Computed values

We ran Boltzmann equation in the hybrid HSE06 on LaSiBO5 (P3121) and found that its κ_C/(κ_P + κ_C) at 300 K (phonon BTE, HSE06) is 8.81 %, its anisotropy factor κ_lat(max)/κ_lat(min) at T = 300 K from the BTE with the HSE06 hybrid functional is 1.75, its HSE06-BTE phonon thermal conductivity at 300 K, minimised over all directions is 3.39 W/mK, its mean phonon Γ/ω (HSE06, 300 K) is 1.6 % and its average κ_L at 300 K (HSE06, BTE) is 4.24 W/mK.
When MoO(HSO₄)(SO₄) (P2₁/c, monoclinic) is calculated with r²SCAN+U+rVV10, the E_hull is 0.0 meV/atom and the density is 3.28 g/cc.